Within r²SCAN with hybrid band edges, an a-Si0.6Hf0.4O1.45N0.36 gate dielectric on single-layer WS2 (remark: a learned potential made the glass; this method failed its lab check) is found to have a conduction band offset (Si0.6Hf0.4O1.45N0.36 relative to WS2) of 1.906 eV and a valence band offset (hole barrier) of 2.307 eV. Within r²SCAN with HSE06 band edges, 3C-SiC (110) with a Pt overlayer (remark: this method failed its lab check) is found to have an Ec − EF at the interface of 0.62 eV and an EF − Ev at the interface of 1.60 eV. Experiment gives Pt on SiC (3C) a Schottky barrier for electrons of 1.35 eV (n-type, after sintering up to 800 C, interface reacted to silicide and carbide). Within r²SCAN+rVV10 with HSE06 band edges, the tetragonal NbPd3 (112)/orthorhombic LaFeO3 (110) interface (remark: this method failed a lab check: a barrier's change between two metals on one substrate) is found to have an Ec − EF at the interface of 1.44 eV and an EF − Ev at the interface of 2.22 eV. the trigonal SiTe2 (0001)/rhombohedral RbYS2 (10-14) interface was studied in r²SCAN+rVV10 with HSE06 band edges (remark: this method failed a lab check: a barrier's change between two metals on one substrate), where its Ec − EF at the interface equals 2.54 eV and its EF − Ev at the interface equals 0.676 eV. Within r²SCAN with HSE06 band edges, Si (110) with a Hf5Si3 overlayer, with Cl segregated at the interface (remark: this method failed its lab check) is found to have an Ec − EF at the interface of 0.58 eV and an EF − Ev at the interface of 0.54 eV. monolayer HfSe2 on Ca2N was studied in r²SCAN+rVV10 with HSE06 band edges (remark: this method failed a lab check: a barrier's change between two contacts, against spectra), where its Ec − EF at the interface equals 0.067 eV and its EF − Ev at the interface equals 1.069 eV. Within r²SCAN+rVV10 with HSE06 band edges, the face-centered cubic Th (111)/hexagonal AlN (0001)A interface (remark: this method failed a lab check: a barrier's change between two metals on one substrate) is found to have an Ec − EF at the interface of 2.61 eV and an EF − Ev at the interface of 3.04 eV. Pm-3m LaCd(100) on I-4 ZnIn2Te4(100) was studied in r²SCAN+rVV10 with HSE06 band edges (remark: this method failed a lab check: a barrier's change between two metals on one substrate), where its Ec − EF at the interface equals 0.790 eV and its EF − Ev at the interface equals 0.656 eV.